Computed values

HSE06 gives CaZnAsN (P4/nmm, no. 129) (in the unit cell of CaNiAsN) a calculated band gap of 0.00 eV. PBEsol gives AgIn3SbAsSe2 (Pm, no. 6) (superlattice with a 2 + 2 repeat) a calculated band gap of 0.00 eV. HSE06 gives CsK2OCl (P4/mmm, no. 123) a calculated band gap of 1.74 eV. HSE06 predicts that Li5Cu3O6 (P1, no. 1) has a calculated band gap of 1.81 eV.